DFT results

SevenNet-l3i5 (machine-learned potential) predicts that rhombohedral AuMnS$_{2}$ [R$\bar{3}$m, No. 166] (lattice parameters set to AuCoS$_{2}$ values) has a softest optical mode frequency at q = 0 (negative if unstable) of 88.45 1/cm.
r2SCAN meta-GGA gives orthorhombic TiFeSi [Amm2, No. 38] a d(log moment)/d(log volume) of 2.14 and a modulus of hydrostatic compression of 157 GPa.
HSE06 + spin-orbit coupling gives free holes in orthorhombic CaScO(BO$_{3}$) [Pnma, No. 62] a maximum PF/τ at 300 K of 6.7 ×10¹⁰ W/(m K² s), a maximum PF/τ at 600 K of 11 ×10¹⁰ W/(m K² s) and a maximum PF/τ at 900 K of 14 ×10¹⁰ W/(m K² s).
r2SCAN meta-GGA gives cubic Y$_{3}$Bi$_{5}$O$_{12}$ [I$\bar{4}$3m, No. 217] a vibrational contribution to the free energy at 50 K of 53 meV per atom, a vibrational contribution to the free energy at 100 K of 50 meV per atom, a vibrational contribution to the free energy at 200 K of 37 meV per atom, a vibrational contribution to the free energy at 298 K of 15 meV per atom, a vibrational contribution to the free energy at 600 K of -92 meV per atom and a vibrational contribution to the free energy at 1000 K of -289 meV per atom.
r2SCAN meta-GGA gives orthorhombic La$_{3}$Cu$_{2}$Sn$_{2}$ [Immm, No. 71] a 5s orbital population per Sn atom (occupied states) of 1.4, an occupied Sn 5s band center relative to the Fermi level of -7.23 eV, a 5p orbital population per Sn atom (occupied states) of 3.1 and an occupied Sn 5p band center relative to the Fermi level of -1.74 eV.
PET-OMat-S (machine-learned potential) gives orthorhombic IrCo$_{6}$Ni$_{5}$ [Cmmm, No. 65] (uniaxial strain ∥ [001]: +4.5%) (remark: doubtful: it relaxed to a cell whose proportions differ from the given one's by over 8%) a cell volume per atom of 11.4 A^3/atom.
r2SCAN+rVV10 gives I4/m Nb$_{4}$N$_{5}$ (100) grown on Fm$\bar{3}$m silver (100) a work of separation (WoS) of 1.40 J/m², a shortest nearest-neighbor distance across the interface of 2.36 Å and a contact potential across the interface of -1.13 eV.
HSE06 + spin-orbit coupling predicts that conduction electrons in monoclinic ordered GeSe$_{1.5}$S$_{0.5}$ [Cm, No. 8] has a Seebeck coefficient S at T = 900 K and doping concentration 1e+18 cm⁻³ of -556 μV/K, a Seebeck coefficient S at T = 900 K and doping concentration 1e+19 cm⁻³ of -359 μV/K, a Seebeck coefficient S at T = 900 K and doping concentration 1e+20 cm⁻³ of -177 μV/K and a Seebeck coefficient S at T = 900 K and doping concentration 1e+21 cm⁻³ of -84 μV/K.